Ga2CoSe4 (I-4, tetragonal) was studied in r2SCAN, where its mean atoms-in-molecules (AIM) basin volume for Co equals 14.4 Å^3, its mean atoms-in-molecules (AIM) basin volume for Ga equals 14.7 Å^3 and its mean atoms-in-molecules (AIM) basin volume for Se equals 30.9 Å^3.

Within PBEsol, Mo4NbV (P-3m1, trigonal) is found to have a softest optical mode frequency at q = 0 (negative if unstable) of 188.0 cm-1.